Calculated properties

crystal, symmetry, system, theory, remark, result
Al2AuLaRh, #129, -, DFT-r2SCAN, -, spectral width of the indefinite-permittivity range 0.00 eV; ⟨ε_2^inter⟩ (800–2500 nm) 40
Sc2Te3 (scandium sesquitelluride), #163, -, r2SCAN+rVV10, -, bulk/shear modulus ratio 1.49; longitudinal sound velocity v_L 3.90 km/s; transverse sound velocity 2.32 km/s; mean sound speed 2.57 km/s; T_D 246 K; minimum lattice thermal conductivity 0.49 W/(m·K)
KO3Pb, #221, -, r2SCAN+rVV10, -, bulk modulus B_0 92 GPa
AgGaSeTe, #24, -, r2SCAN and r2SCAN+rVV10, -, static ε_r 11.4
InTi2Zn, #123, -, DFT-r2SCAN, -, absorptive part of the interband relative permittivity at 3 eV 15; absorptive part of the interband relative permittivity at 5 eV 12
amorphous Si94Y6 oxide, -, -, r2SCAN+rVV10, a learned potential made the glass, mass density 2.419 g/cc; Young's modulus 68.044 GPa; avg. CN of cations 4.098; bond length averaged over all bonds 1.672 Å; ΔE_form -3.003 eV atom⁻¹
Mo2S2Se4Ti, #156, valence-band holes, HSE06+SOC, -, absolute Seebeck coefficient S(T = 900 K) at doping level N = 1e+18 cm⁻³ 31 uV/K; absolute Seebeck coefficient S(T = 900 K) at doping level N = 1e+19 cm⁻³ 34 uV/K; absolute Seebeck coefficient S(T = 900 K) at doping level N = 1e+20 cm⁻³ 66 uV/K; absolute Seebeck coefficient S(T = 900 K) at doping level N = 1e+21 cm⁻³ 104 uV/K
AuBa2PaS5, #36, -, r2SCAN+rVV10, -, average QTAIM charge of Ba 1.48 e; average QTAIM charge of Au 0.03 e; average QTAIM charge of Pa 2.30 e; average QTAIM charge of S -1.06 e
GaRh2Y5, #140, -, DFT-r2SCAN, -, interstitial electron count per f.u. 0.06
ScTi4S8, R-3m, -, DFT-r2SCAN, -, average atomic basin volume of scandium from Bader analysis 10.1 Å³; average atomic basin volume of titanium from Bader analysis 9.1 Å³; average atomic basin volume of sulfur from Bader analysis 25.0 Å³
C12H14N4O6Zn, #2, -, DFT (LDA), -, computed band gap 2.25 eV
P63mc GaN(11-20) on Pnma NdRhO3(100), -, -, r2SCAN+rVV10 with HSE06 band edges, 4f levels left out, barrier height for holes going from GaN to NdRhO3 -0.270 eV; barrier height for electrons going from NdRhO3 to GaN 0.667 eV
Cl6CuIrRb, #5, -, r2SCAN+rVV10, -, main component V_zz of the EFG tensor at Rb -4.41 ×10²¹ V/m²; asymmetry parameter η of the Rb EFG tensor 0.00; absolute value of the nuclear quadrupole coupling constant of rubidium 14.2 MHz; max. NQR freq. (Rb) 7.12 MHz; main component V_zz of the EFG tensor at Cu -16.5 ×10²¹ V/m²; asymmetry parameter η of the Cu EFG tensor 0.03
Ta3B4 on β-Ga2O3(-201), -, -, DFT-r2SCAN, -, areal energy density of the interface -0.89 J/m^2
BaTe (barium monotelluride), #194, V_Te center, r2SCAN+rVV10 with HSE06 band edges, further charges may be stable, photoluminescence linewidth at room temperature for recombination of a conduction-band electron with the defect in charge state +2 0.33 eV
H2PdRb2, #139, "(110) facet, 9.0 Å film", DFT-HSE06, -, computed lowest direct bandgap 2.155 eV
Ba2YMoO6, P-1, -, r2SCAN+U, -, volume per atom 14.9 Å^3/atom
cubic Laves phase Ir2Sr, -, "(311) facet, outermost layer Ir, subsurface Sr and, on the other side, outermost layer Sr, subsurface 3 Ir", DFT-r2SCAN, -, averaged surface energy E_surf 1.49 J/m^2; half the trace of the mean surface stress tensor (tensile positive) 1.4 N/m
HfRu3Sc2, #164, -, DFT-r2SCAN, -, absorptive part of the interband relative permittivity at 0.5 eV 40; absorptive part of the interband relative permittivity at 0.75 eV 15; absorptive part of the interband relative permittivity at 1 eV 5.6; absorptive part of the interband relative permittivity at 1.25 eV 3.9; absorptive part of the interband relative permittivity at 1.5 eV 9.0; absorptive part of the interband relative permittivity at 2 eV 14
Se4Zr3, #65, -, DFT-r2SCAN, -, modulus of rigidity (G) 41 GPa; Young's modulus 106 GPa
AuBaSbSr, #216, electron transport, HSE06+SOC, -, maximum PF/τ at room temperature 23 ×10¹⁰ W/(m K² s); maximum PF/τ at 600 K 72 ×10¹⁰ W/(m K² s); maximum PF/τ at 900 K 120 ×10¹⁰ W/(m K² s)
Cl8MnNa2Np, #10, -, r2SCAN+U, -, formation energy per atom -1.96 eV atom⁻¹
HfMo4O16Zr, #5, +0.5% biaxial strain in the (001) plane, PET-OMAD-S (machine-learned potential), -, strain energy 0.393 meV atom⁻¹; average of the two in-plane principal stresses (tension taken as positive) 0.940 GPa
OsRe2Ti2W3, #166, (01-18) facet, DFT-r2SCAN, -, work function Φ 4.87 eV
Y3AlO6, R-3, "(11-20) surface, ending in half a plane of O over Y, from the bulk band edges", DFT-HSE06, -, E_vac − E_VBM 6.13 eV
2H-tungsten(IV) selenide, -, H_i-H_i, DFT-HSE06, -, binding energy (energy cost of separating the pair) for Fermi level at the valence band maximum -0.35 eV; binding energy (energy cost of separating the pair) for Fermi level in the middle of the gap 0.96 eV; binding energy (energy cost of separating the pair) for Fermi level at the conduction band minimum 1.86 eV; binding energy (energy cost of separating the pair) for neutral defects 1.86 eV
Ga2GeTe, #122, -, DFT (LDA), -, formation energy per atom -0.16 eV atom⁻¹
B2S4Sn, #66, valence-band holes, r2SCAN+SOC, -, maximum PF/τ at room temperature 13 ×10¹⁰ W/(m K² s); maximum PF/τ at 600 K 27 ×10¹⁰ W/(m K² s); maximum PF/τ at 900 K 38 ×10¹⁰ W/(m K² s)
O2SeSr2TeZn2, #156, -, DFT-r2SCAN, -, energy separation ΔE to the next valence band 0.00 eV
La3Ni3Ru, #12, -, DFT-r2SCAN, -, n(La 5d) per atom summed over filled states 2.2; centroid of the occupied La 5d PDOS (E_F = 0) -2.12 eV; n(La 4f) per atom summed over filled states 0.2; centroid of the occupied La 4f PDOS (E_F = 0) -1.61 eV; n(Ni 3d) per atom summed over filled states 8.8; centroid of the occupied Ni 3d PDOS (E_F = 0) -1.89 eV
GeMoO6Ti, #102, -, r2SCAN+U, -, net magnetic moment μ 0.00 μB/atom
Cd2MnO3, #186, -, DFT (LDA), not the ground state, DOS within ~0.4 eV of E_F 0.149 states/eV per atom; spin polarization ratio near the Fermi energy 67.59 %; maximum site-projected spin moment 4.212 Bohr magnetons